Computed values

Crystal  Symmetry  Functional  Result
monoclinic sodium actinium plutonium selenide Na<sub>2</sub>AcPuSe<sub>4</sub>  #10  r2SCAN+rVV10  mean Bader effective charge Q<sub>B</sub> of Na 0.86 e; mean Bader effective charge Q<sub>B</sub> of Ac 1.97 e; mean Bader effective charge Q<sub>B</sub> of Pu 1.75 e; mean Bader effective charge Q<sub>B</sub> of Se -1.36 e
ZrSnBi  P4/nmm  r2SCAN+rVV10  mean Bader effective charge Q<sub>B</sub> of Zr 1.35 e; mean Bader effective charge Q<sub>B</sub> of Sn -0.53 e; mean Bader effective charge Q<sub>B</sub> of Bi -0.82 e